First-principles data

crystal  case  theory  remark  upper limit of the stable charge-state range [e]  lowest charge at which the defect is stable [e]
zincblende SiC  carbon–silicon divacancy  HSE06  shallow levels aren't counted  1  -1